1. Sn2Tm2O7 (space group Fd-3m, #227): r²SCAN unit cell volume (Z = 8) 1091 Å³
2. Ga2AlTe4 (space group Aem2): PET-OMat-S (machine-learned potential) unit cell volume 942.9 Å³, number of atoms in the cell 28
3. AuPtW (space group P4/nmm, #129): r²SCAN unit cell volume (Z = 2) 97.45 Å³
4. NiMo2W (space group R-3m, #166): PET-OMat-S (machine-learned potential) unit cell volume (hexagonal axes) 179.6 Å³, number of atoms in the cell 12, volume per atom 14.97 Å³
5. AuTa (space group Pmma, #51): r²SCAN unit cell volume (4 atoms) 68.99 Å³
6. Sn3ZrS8 (space group R-3m, #166): MACE-MPA-0 (machine-learned potential) unit cell volume (hexagonal axes, 36 atoms) 869.6 Å³
7. monoclinic NiP2: MACE-MPA-0 (machine-learned potential) unit cell volume 176.9 Å³, number of atoms in the cell 12, volume per atom 14.74 Å³
8. Ni7Ti (space group P-6m2, #187): EAM (force field) unit cell volume 93.21 Å³, number of formula units Z 1, volume per atom 11.65 Å³
9. TaTi2C2 (space group C2/c, #15): r²SCAN unit cell volume 249.2 Å³, number of atoms in the cell 20
10. gillespite-type CrSrSi4O10: r2SCAN+U unit cell volume (64 atoms) 871.0 Å³
11. VFe (space group Pm-3m, #221): LDA unit cell volume 22.12 Å³, number of formula units Z 1, volume per atom 11.06 Å³
12. ZnCdTe2 (space group P3m1): vdW-DF3-opt1 unit cell volume 266.4 Å³, number of formula units Z 2
13. Li4NI (space group P4/nmm): LDA unit cell volume 231.0 Å³, number of formula units Z 2, volume per atom 19.25 Å³
14. cubic BAs (space group F-43m, #216): PBE+D3(BJ) unit cell volume (Z = 4) 108.5 Å³, volume per atom 13.56 Å³
15. Au4HfScSi2 (space group Amm2, #38): r²SCAN unit cell volume 278.9 Å³, number of atoms in the cell 16
16. Al2In2NP3 (space group Pmm2, #25): PET-OMAD-S (machine-learned potential) unit cell volume 158.5 Å³, number of atoms in the cell 8, volume per atom 19.81 Å³